A-type lanthanum sesquioxide, substitutional Ag impurity at the La site (Ag_La), in the growth regime where the defect forms most readily
functional: r²SCAN with HSE06 band edges
remark: further charges may be stable
formation energy at the VBM for charge state -4: 15.67 eV

MgIn2N2 (space group R-3m), for T = 300 K
functional: r²SCAN
wavenumber below which vibrational modes carry 50% of the heat current: 68 1/cm
wavenumber below which vibrational modes carry 90% of the heat current: 154 1/cm

HoCo3Ga2 (space group P6/mmm)
functional: r²SCAN
shear modulus μ: 61.2 GPa
Young's modulus: 160 GPa
Poisson's ratio ν: 0.30
calculated density: 9.11 g/cm³
inverse volume compressibility: 135 GPa
A^U: 0.05

Ba2Mg2CuP3 (space group P63/mmc)
functional: r²SCAN
11 component of the elastic stiffness tensor in Voigt notation: 108 GPa
12 component of the elastic stiffness tensor in Voigt notation: 34.1 GPa
13 component of the elastic stiffness tensor in Voigt notation: 30.8 GPa
33 component of the elastic stiffness tensor in Voigt notation: 110 GPa
44 component of the elastic stiffness tensor in Voigt notation: 43.0 GPa

HgZnSe2 (space group Cm), at 4 GPa
functional: PET-MAD-S 1.6 (machine-learned potential)
remark: without LO-TO splitting
highest Γ-point phonon frequency: 240 1/cm

wurtzite gallium mononitride (space group P63mc), F–F defect pair (F_i–F_i)
functional: HSE06
μ_spin(q = -1): 1 Bohr magnetons
μ_spin(q = -2): 0 Bohr magnetons

Cr4Mn2Zn3N3 (space group C2/c)
functional: r²SCAN
principal EFG component V_zz at the Mn site: -1.20 ×10²¹ V/m²
EFG asymmetry parameter η at the Mn site: 0.21
Mn quadrupolar coupling magnitude: 9.55 MHz
highest-frequency Mn NQR line: 2.84 MHz

Ca4Bi2O (space group P21/m)
functional: r²SCAN shifted to the HSE06 gap+SOC
refractive index (589 nm, nearly ⊥ ab plane): 3.53
refractive index at 589 nm for light polarized at 8° to a: 3.66
index of refraction along b at a wavelength of 589 nm: 3.81

Ga2SeTe2 (space group Imm2), +3% biaxial strain in the (001) plane
functional: r²SCAN
static dielectric constant ε_0: 11.7

Ta3B2S (space group P63/mmc)
functional: r²SCAN
DOS at the Fermi level (SOC included): 0.25 per eV per atom
atomisation energy per atom including spin-orbit effects: 7.15 eV per atom

Ba4PbSeI2 (space group P2/m)
functional: optB88-vdW
volume: 44.0 A^3/atom

Si0.6Al0.4O1.055N0.497 glass
functional: r²SCAN+rVV10
remark: a learned potential made the glass; this method failed its lab check; its conductivities tend to be low
AF thermal conductivity at 600 K: 1.46 W/(m K)

BaPt2Cd4 (space group P42/mnm)
functional: r²SCAN
abs. cross section per particle volume (small sphere in water, 400–700 nm): 19 μm²/μm³
abs. cross section per particle volume (small sphere in water, 700–1350 nm): 5.9 μm²/μm³

Ge21Si40Te39 glass
functional: r²SCAN with HSE06's shift
remark: a learned potential made the glass
real part of the refractive index at 1550 nm: 3.908

GaGeSb (space group P-3m1)
functional: r²SCAN+SOC
remark: The undoped crystal's own electrons and holes change the coefficient by 10 μV/K or more up to 10²⁰ per cm³ at 300 K, up to 10²⁰ at 600 K and up to 10²⁰ at 900 K, and the second set's often at heavier doping and lower temperature too. Those values hang on the overlap, and on giving electrons and holes the same relaxation time. r2SCAN can close a real gap
Seebeck coefficient S_a of the undoped material at 300 K: -14 μV/K
Seebeck coefficient S_a of the undoped material at 600 K: -21 μV/K
Seebeck coefficient S_a of the undoped material at 900 K: -23 μV/K
Seebeck coefficient along c at zero doping and T = 300 K: 62 μV/K
Seebeck coefficient along c at zero doping and T = 600 K: 101 μV/K
Seebeck coefficient along c at zero doping and T = 900 K: 114 μV/K

Y2ZrFe9 (space group R-3m)
functional: r²SCAN
shear modulus μ: 54.8 GPa
Young's modulus: 142 GPa
Poisson's ratio ν: 0.30
calculated density: 7.00 g/cm³
inverse volume compressibility: 116 GPa
A^U: 0.09

BaMg2Si2O7 (space group C2/c), (11-2) face, outermost layer Ba (out of BaO), subsurface Ba, O (out of BaO) and 4 O
functional: r²SCAN
surface energy γ: 1.01 J/m2

cubic perovskite SrVO3
functional: PBEsol+DMFT at 600 K
magnetic-ion contribution to the states at the poorer edge of the DMFT gap (0 if there is no gap or a wide band sets it): 0.00 %

ordered CdTe0.875Se0.125 (space group F-43m), substitutional Sm impurity at the Cd site (Sm_Cd), lattice site 16e (0.62, 0.62, 0.62), growth environment where the defect forms most readily
functional: r²SCAN+rVV10 with HSE06 band edges
formation energy at the VBM for charge state +1: 0.57 eV
formation energy at the VBM for charge state 0: 1.95 eV

Sc10Mg2Co7B16 (space group P6/mmm)
functional: r²SCAN
remark: the magnetic order is undecided
net magnetization: 0.27 μB/atom

Cs2Co4Se3S (space group Amm2)
functional: GGA-PBEsol
volume: 20.4 A^3/atom

SiSSe (space group C2/m), -4.5% isotropic strain within the (001) plane
functional: r²SCAN+D3(BJ)
remark: without LO-TO splitting
highest Γ-point phonon frequency: 600 1/cm

GdYAgIn (space group F-43m)
functional: r²SCAN
reflectance at a wavelength of 450 nm: 52 %
reflectance at a wavelength of 550 nm: 47 %
reflectance at a wavelength of 633 nm: 47 %
reflectance at a wavelength of 650 nm: 48 %

rubidium cadmium trichloride (space group Pnma), for T = 300 K
functional: r²SCAN+rVV10
wavenumber below which vibrational modes carry 50% of the heat current: 30 1/cm
wavenumber below which vibrational modes carry 90% of the heat current: 84 1/cm